| formula | space group | functional | result |
|---|---|---|---|
| tetragonal AlGaCu2Te4 | I-4 | DFT-r2SCAN | shear modulus 28 GPa; Young's modulus E 71 GPa |
| cubic Co3Fe5 | Im-3m | DFT-r2SCAN | shear modulus 122 GPa; Young's modulus E 306 GPa |
| tetragonal SnIrRhLaP | P4/nmm | DFT-r2SCAN | shear modulus 69.3 GPa; Young's modulus E 181 GPa; Poisson's ratio ν 0.30; ρ_calc 10.3 g/cm³; bulk modulus 153 GPa; elastic anisotropy (universal index) 0.27 |
| monoclinic Ni2TiZr | P21/m | DFT-r2SCAN | shear modulus 36.2 GPa; Young's modulus E 101 GPa; Poisson's ratio ν 0.39; ρ_calc 7.08 g/cm³; bulk modulus 153 GPa; elastic anisotropy (universal index) 6.6 |
| monoclinic Al2Zn2S5 | C2 | DFT-r2SCAN | shear modulus 30 GPa; Young's modulus E 75 GPa |
| Hf5In | Cmmm | DFT-r2SCAN | shear modulus 47.0 GPa; Young's modulus E 123 GPa; Poisson's ratio ν 0.31; ρ_calc 12.7 g/cm³; bulk modulus 106 GPa; elastic anisotropy (universal index) 2.3 |
| monoclinic In2Na2SiS6 | Cc | DFT-r2SCAN | shear modulus 11 GPa; Young's modulus E 28 GPa |
| MnSi(BO3)2 | R-3 | r2SCAN+U | shear modulus 95.1 GPa; Young's modulus E 242 GPa; Poisson's ratio ν 0.28; ρ_calc 3.84 g/cm³; bulk modulus 169 GPa; elastic anisotropy (universal index) 1.7 |
| LiMn2 | I4/mmm | DFT-r2SCAN | shear modulus 35 GPa; Young's modulus E 85 GPa |
| Cr6Ni16Si7 | Fm-3m | DFT-r2SCAN | shear modulus 100 GPa; Young's modulus E 255 GPa; Poisson's ratio ν 0.27; ρ_calc 7.16 g/cm³; bulk modulus 187 GPa; elastic anisotropy (universal index) 0.01 |
| tetragonal Sn2AuNiLa | P4/nmm | DFT-r2SCAN | shear modulus 35.8 GPa; Young's modulus E 95.5 GPa; Poisson's ratio ν 0.34; ρ_calc 9.55 g/cm³; bulk modulus 96.9 GPa; elastic anisotropy (universal index) 0.27 |
| MnV3(PO4)4 | Pm | r2SCAN+U | shear modulus 48.3 GPa; Young's modulus E 116 GPa; Poisson's ratio ν 0.20; ρ_calc 3.52 g/cm³; bulk modulus 64.7 GPa; elastic anisotropy (universal index) 0.50 |
| orthorhombic GaCu2Mg2 | Immm | DFT-r2SCAN | shear modulus 39.9 GPa; Young's modulus E 103 GPa; Poisson's ratio ν 0.29; ρ_calc 5.07 g/cm³; bulk modulus 77.4 GPa; elastic anisotropy (universal index) 0.75 |
| tetragonal AlZn2MgCa | I-4m2 | DFT-r2SCAN | shear modulus 26.2 GPa; Young's modulus E 67.7 GPa; Poisson's ratio ν 0.29; ρ_calc 3.59 g/cm³; bulk modulus 54.4 GPa; elastic anisotropy (universal index) 0.69 |
| hexagonal SnAgTm | P-62m | DFT-r2SCAN | shear modulus 44.3 GPa; Young's modulus E 113 GPa; Poisson's ratio ν 0.27; ρ_calc 9.61 g/cm³; bulk modulus 82.8 GPa; elastic anisotropy (universal index) 0.22 |
| MgPo | R-3m | r2SCAN+rVV10 | shear modulus 23 GPa; Young's modulus E 58 GPa |
| monoclinic MgCaSr2Se4 | P2/m | r2SCAN+rVV10 | shear modulus 32.6 GPa; Young's modulus E 81.1 GPa; Poisson's ratio ν 0.24; ρ_calc 4.33 g/cm³; bulk modulus 52.5 GPa; elastic anisotropy (universal index) 0.22 |
| orthorhombic Bi3AlBa3 | Cmce | r2SCAN+rVV10 | shear modulus 16.1 GPa; Young's modulus E 41.2 GPa; Poisson's ratio ν 0.28; ρ_calc 6.27 g/cm³; bulk modulus 31.2 GPa; elastic anisotropy (universal index) 0.65 |
| CdIn3GeN5 | P21 | DFT-r2SCAN | shear modulus 62 GPa; Young's modulus E 164 GPa |
| La2Ni5B4 | C2/m | r2SCAN+rVV10 | shear modulus 72 GPa; Young's modulus E 186 GPa |
| tetragonal Au2RhNi | P4mm | DFT-r2SCAN | shear modulus 46.9 GPa; Young's modulus E 129 GPa; Poisson's ratio ν 0.38; ρ_calc 15.4 g/cm³; bulk modulus 178 GPa; elastic anisotropy (universal index) 0.34 |
| Ca3Pt3Zn | Cmcm | DFT-r2SCAN | shear modulus 32.0 GPa; Young's modulus E 84.4 GPa; Poisson's ratio ν 0.32; ρ_calc 8.44 g/cm³; bulk modulus 78.3 GPa; elastic anisotropy (universal index) 0.13 |
| hexagonal Al3Ta5C | P63/mcm | DFT-r2SCAN | shear modulus 132 GPa; Young's modulus E 323 GPa; Poisson's ratio ν 0.23; ρ_calc 11.9 g/cm³; bulk modulus 198 GPa; elastic anisotropy (universal index) 0.01 |
| triclinic Ge3Si13 | P1 | DFT-r2SCAN | shear modulus 67 GPa; Young's modulus E 161 GPa |